| formula | space group | system | method | remark | result | measured |
|---|---|---|---|---|---|---|
| CoNi5 (103) | #123 | outermost layer CoNi5, subsurface CoNi5 | DFT (r2SCAN) | - | mean of the two principal surface stresses (tension positive) 2.1 N/m | - |
| SnNb2O6 | C2/c | interstitial H, in the growth that favours it most | r2SCAN with HSE06 band edges | - | formation energy at the VBM for charge state +1 -0.48 eV; formation energy at the VBM for charge state -1 3.98 eV | - |
| CaIn2S4 | R-3m | - | HSE06+D3 | - | ΔE_f -1.2 eV per atom | - |
| GaBP2 | P-4m2 | - | PET-OMat-S (machine-learned potential) | - | ΔE_f -0.2 eV per atom | - |
| ordered ZrIn0.5Al0.5 | #123 | - | DFT-PBEsol | - | ΔE_f -0.4 eV per atom | - |
| CaDy3CrMn3B16 | Pm | - | DFT (r2SCAN) | 4f moments left out | largest atomic magnetic moment 2.22 μB; J_s 0.00 T; modulus of the electron spin polarization P(E_F) 0.00 % | - |
| Y3Mg3PtZn2 (11-20) | #189 | outermost layer a half layer of Mg, subsurface 2 Mg | DFT (r2SCAN) | - | work function 3.4 eV | - |
| YMg2Au4Ga | R-3m | - | DFT (r2SCAN) | - | N(E_F) with SOC 0.34 per eV per atom | - |
| BaAl2Sn2 | #62 | - | DFT (r2SCAN) | - | computed band-gap energy 0.0 eV | - |
| La2O2Te | P-3m1 | - | DFT (r2SCAN) | - | net spin moment 0.0 μB/atom | - |
| La6As3P2Te | #12 | - | r2SCAN+rVV10 | - | ρλ figure of merit along the worst transport axis 53.2 ×10⁻¹⁶ Ω m² | - |
| gallium arsenide (GaAs) | - | N hopping between interstitial positions, neutral charge state, unpaired electrons: 1 | DFT (r2SCAN) | - | three-dimensional migration energy 1.20 eV | - |
| a-Zr0.58Al0.42O1.79 | - | - | r2SCAN+rVV10 | a learned potential made the glass | density d 4.63 g/cc | - |
| Cu3Sn | R-3m | - | DFT (r2SCAN) | - | reflectance (λ = 450 nm) 69 %; reflectance (λ = 550 nm) 73 %; reflectance (λ = 633 nm) 74 %; reflectance (λ = 650 nm) 73 % | - |
| WSe2 | P-6m2 | - | r2SCAN+rVV10 | - | E_hull 9 meV atom⁻¹; E_coh 5.21 eV per atom; ρ_calc 8.89 g/cc; SOC-corrected formation energy -0.580 eV per atom | WSe2 (P63/mmc): cohesive energy = 5.13 eV per atom (heats of formation), formation enthalpy = -185.3 kJ/mol (298 K); WSe2 (hexagonal, P63/mmc): density = 9.2 g/cm³ (298 K) |
| Pb4SSe2Te | #119 | - | hybrid DFT (HSE06) | - | computed smallest direct gap 0.585 eV | - |